r²SCAN run on Dy3NiSi2 [Pnma, No. 62] (remark: metallic, and in good metals electrons carry most of the heat) finished: ratio of bulk modulus to shear modulus = 1.67, longitudinal sound velocity = 4.45 km/s, S-wave velocity V_S = 2.56 km/s, mean sound speed = 2.85 km/s, characteristic Debye temperature Θ = 304 K, κ_min = 0.69 W m⁻¹ K⁻¹
r2SCAN+rVV10 run on Tl3SeI [P63/mmc, No. 194] finished: electric field gradient V_zz at Tl = 22.2 ×10²¹ V/m², EFG asymmetry parameter η at the Tl site = 0.95, electric field gradient V_zz at Se = -2.81 ×10²¹ V/m², EFG asymmetry parameter η at the Se site = 0.00, electric field gradient V_zz at I = -8.40 ×10²¹ V/m², EFG asymmetry parameter η at the I site = 0.00
r2SCAN+rVV10 and r2SCAN run on Al(OH)2Cl·2H2O [C2/c] finished: Fröhlich α (electrons) = 2.53, electron polaron binding energy E_p = 163 meV, polaron-renormalized electron effective mass = 0.81 m₀, effective LO phonon energy ħω_LO = 62 meV
r²SCAN run on Sr2TmTaO6 [P21/c], at 300 K finished: frequency at 50% cumulative lattice thermal conductivity = 60 cm-1, frequency at 90% cumulative lattice thermal conductivity = 196 cm-1
r2SCAN+rVV10 shifted to the HSE06 gap run on Fr2Te5 [C2/m, No. 12] finished: principal refractive index at 589 nm (axis close to the bc-plane normal) = 2.13, index of refraction along b at a wavelength of 589 nm = 4.46, n (λ = 589 nm, E at 3° to c) = 4.92
r²SCAN run on Fe5Co3 [C2, No. 5] finished: saturation magnetization = 2.46 T, spin polarization at the Fermi level = -25 %
r²SCAN run on NaBa3Os2O9 [P63/mmc] finished: reflectance at 450 nm = 16 %, reflectance at 550 nm = 29 %, reflectance at 633 nm = 21 %, reflectance at 650 nm = 19 %
r²SCAN run on Ra2PtH6 [Cmce, No. 64] finished: E_above_hull = 0.0 meV/atom, E_coh per atom = 3.12 eV atom⁻¹, ρ = 7.61 g/cm3, formation energy per atom including spin-orbit coupling = -0.604 eV atom⁻¹